r2SCAN+rVV10 gives Rb2LiRhBr6 in P-3m1 a cell volume V of 287.8 Å³ and a number of atoms in the cell of 10.
EAM (force field) gives D023 ZrAl3 a conventional cell volume of 295.6 Å³ and a number of formula units Z of 4.
HSEsol gives In3NPSb in Cm a unit cell volume (12 atoms) of 287.5 Å³ and a volume per atom of 23.96 Å³.
PBE+D3(BJ) predicts that WMo2NbTe8 in Pm has a unit cell volume of 290.9 Å³ and a number of formula units Z of 1.
MACE-MPA-0 (machine-learned potential) predicts that LiCoF4 in P21/c (remark: not the ground state) has a volume of the conventional unit cell (12 atoms) of 140.2 Å³.
optB88-vdW gives AuAlTe2 in I-42d a cell volume V of 498.7 Å³, a number of atoms in the cell of 16 and a volume per atom of 31.17 Å³.
PBE+D3 gives InGaSe2 in P-6m2 a unit cell volume of 219.2 Å³, a number of atoms in the cell of 8 and a volume per atom of 27.40 Å³.
DFT-PBEsol gives SnCSi4 in Cm a unit cell volume (24 atoms) of 466.4 Å³ and a volume per atom of 19.43 Å³.
DFT-PBEsol gives CuHf in Pm-3m (remark: doubtful) a volume of the conventional unit cell (2 atoms) of 32.51 Å³.
DFT-PBEsol gives ScZn2SbS5O in P1 a unit cell volume (Z = 1) of 183.0 Å³.
DFT-PBEsol gives La6GeBi2 in Amm2 a unit cell volume of 563.1 Å³, a number of atoms in the cell of 18 and a volume per atom of 31.29 Å³.
MACE-MPA-0 (machine-learned potential) gives Bi4Ge in I4/mmm a unit cell volume (10 atoms) of 297.3 Å³.